Calculated properties

Formula  Symmetry  Method  Formation energy from the elements [eV atom⁻¹]
ZnWN2  P63/mmc  SevenNet-l3i5 (machine-learned potential)  -0.22